Simulation summary

At the r2SCAN level, LiSmGe (P-62m) shows a cell volume of 194.0 Å³, a number of atoms in the cell of 9 and a volume per atom of 21.55 Å³.

At the r2SCAN level, hexagonal barium gallate (BaGa2O4) (P6322, No. 182) shows a cell volume of 223.0 Å³ and a number of atoms in the cell of 14.

According to optB88-vdW, rhombohedral Pb2SeTe (R-3m, No. 166) has a cell volume (hexagonal axes) of 387.5 Å³ and a number of formula units Z of 3.

At the revPBE level, Ba2ZnMoO6 (Fm-3m) shows a cell volume of 558.6 Å³, a number of formula units Z of 4 and a volume per atom of 13.97 Å³.

At the MACE-MPA-0 (machine-learned potential) level, M'-lutetium tantalate (P2/c, No. 13) (remark: doubtful: this method may have relaxed the cell to another structure than the given one) shows a cell volume (Z = 2) of 151.5 Å³.

At the r2SCAN level, triclinic AgSc15O16(SeO3)8 (P1, No. 1) shows a cell volume of 864.0 Å³ and a number of formula units Z of 1.

According to r2SCAN, tetragonal Ba4Ce3O10 (I4/mmm, No. 139) has a cell volume of 616.4 Å³ and a number of formula units Z of 2.

At the GFN1-xTB (tight binding) level, zinc-blende Si0.5Ge0.5 (F-43m, No. 216) shows a cell volume of 185.2 Å³ and a number of atoms in the cell of 8.

According to PBE, hexagonal lithium arsenide (Li3As) (P6/mmm, No. 191) has a cell volume of 86.72 Å³ and a number of atoms in the cell of 4.

At the HSE06 level, orthorhombic NaLi2O9 (Imm2, No. 44) shows a cell volume (Z = 2) of 254.8 Å³.

At the LDA level, LaZnPO (R-3m) shows a cell volume (hexagonal axes, 24 atoms) of 420.6 Å³.

At the AM05 level, tetragonal ordered Ba0.5Sr0.5Sn0.5Ge0.5N2 (I-4, No. 82) shows a cell volume (16 atoms) of 263.0 Å³.